Crystal & Space group & Functional & Remark & Result \\
\hline
AlWO4 & Pmn21 & r2SCAN+U & - & cell volume (24 atoms) 260.6 Å³ \\
Hg4Se3Te & R3m & LDA & - & unit cell volume (hexagonal axes) 709.1 Å³; number of formula units Z 3 \\
TaN & I41md & PET-MAD-S 1.6+D3(BJ) (machine-learned potential) & - & volume of the unit cell 84.98 Å³; number of formula units Z 4; volume per atom 10.62 Å³ \\
Sr4Zr4O11 & Pm & r2SCAN+rVV10 & - & cell volume (19 atoms) 276.1 Å³ \\
HfIr2 & I41/amd & r2SCAN+rVV10 & - & unit cell volume 379.2 Å³; number of formula units Z 8; volume per atom 15.80 Å³ \\
CuSnO2 & P4mm & PBE+D3(BJ) & doubtful & volume of the conventional unit cell 61.19 Å³; number of atoms in the cell 4; volume per atom 15.30 Å³ \\
CaTiN2 & R-3m & PBEsol & - & unit cell volume (hexagonal axes, Z = 3) 135.8 Å³ \\
Cs2Rb2BeSb2 & R-3m & r2SCAN+rVV10 & - & unit cell volume (hexagonal axes) 974.0 Å³; number of atoms in the cell 21 \\
Rb4I3BrF4 & Amm2 & PBEsol & - & volume of the conventional unit cell (24 atoms) 691.9 Å³; volume per atom 28.83 Å³ \\
YCd4SbS2O2 & P4/mmm & PBE & - & unit cell volume (10 atoms) 218.4 Å³ \\
Cs5Na4Te4 & I4/mmm & r2SCAN+rVV10 & - & cell volume 1128 Å³; number of atoms in the cell 26; volume per atom 43.38 Å³ \\
Mg3Pd20Si6 & Fm-3m & r2SCAN & - & unit cell volume 1754 Å³; number of atoms in the cell 116; volume per atom 15.12 Å³ \\
Cs3TaO8 & I-42m & MACE-MPA-0 (machine-learned potential) & - & volume of the unit cell 479.6 Å³; number of formula units Z 2 \\
Hf3TiO8 & Pmmm & PET-OMat-S (machine-learned potential) & - & unit cell volume (12 atoms) 126.4 Å³; volume per atom 10.53 Å³ \\
NdIrP & I41md & MACE-MPA-0 (machine-learned potential) & - & unit cell volume 237.5 Å³; number of formula units Z 4 \\
CsCl-type CoFe & - & HSE12s & - & conventional cell volume 24.27 Å³; number of formula units Z 1 \\